We ran DFT (r2SCAN) on Zr2Cr3Ir in Cmcm and found that its Curie–Weiss θ is -1170 K.

When CaFe₄(PO₄)₄ in P1 is calculated with r2SCAN+U, the Curie–Weiss θ is -63 K.

When chromium nitride (CrN) in Cmcm is calculated with DFT (r2SCAN), the Curie–Weiss θ is -1130 K.

When Sr3V2O6 in P-1 is calculated with r2SCAN+U, the Curie–Weiss θ is -1.7 K.

We ran DFT (r2SCAN) on V₄AlSn in Cmmm (remark: The state that began with all its spins parallel has lost its moments, and lies 31 meV per spin above this order in r2SCAN, which is far less than parallel spins do in the model. So its spins don't follow the model, and none of these values can be relied on) and found that its Curie–Weiss θ is -913 K.

When CoNbTe₂ in P2₁/c is calculated with DFT (r2SCAN), the Curie–Weiss θ is 223 K.

We ran r2SCAN+U on NiGaAtO₆ in P-31c and found that its Curie–Weiss θ is -30 K.

We ran r2SCAN+U on CuMn(SeO₄)₂ in C2/m and found that its Curie–Weiss θ is -53 K.

When Ca₂CoHfO₆ in P2₁/c is calculated with r2SCAN+U (remark: Some of its fitted couplings may be false, so none of these values can be relied on), the Curie–Weiss θ is -3.7 K.

When Ba2InRuO6 in Fm-3m is calculated with DFT (r2SCAN), the Curie–Weiss θ is -153 K.

We ran DFT (r2SCAN) on Zr₂Co₂Sn in Cmmm (remark: With all its spins parallel, the crystal lies 22 meV per spin above this order in r2SCAN, which is far more than in the model. So its spins don't follow the model, and none of these values can be relied on) and found that its Curie–Weiss θ is 423 K.

We ran r2SCAN+U on cobalt borate phosphate (Co₃(BO₃)(PO₄)) in Cm and found that its Curie–Weiss θ is -24 K.